Simulation summary

monoclinic NpCs2O2F4 [C2/m] by r2SCAN+U => magnetic moment per atom 0.1 μB per atom
Sc5P2 [P-1] by r2SCAN => magnetic moment per atom 0.0 μB per atom
orthorhombic U3O6S2 [Amm2] by r2SCAN+U => magnetic moment per atom 0.0 μB per atom
tetragonal MgB2O4 [I-4] by HSE06 => magnetic moment per atom 0.0 μB per atom
B2 NiMn [Pm-3m] by PBEsol => magnetic moment per atom 0.0 μB per atom
cubic cobalt nickel selenide CoNi3Se4 [P-43m] by WC => magnetic moment per atom 0.2 μB per atom
BaNbO2N [Pmc21] by r2SCAN => magnetic moment per atom 0.0 μB per atom
monoclinic NiTeO4 [P2_1/c] by r2SCAN => magnetic moment per atom 0.0 μB per atom